As measured, As2Fe2K (I4/mmm) has a Sommerfeld coefficient of 93 mJ/(mol K²).
Q: What does PBEsol+Gutzwiller give for tetragonal As2Fe2K (space group I4/mmm)?
A: The mass enhancement in the Gutzwiller approximation is 1.29, the Sommerfeld coefficient γ per formula unit in the Gutzwiller approximation is 21.1 mJ/(mol K²) and the RMS local magnetic moment along one axis on the most magnetic site (Gutzwiller approximation) is 1.78 μB.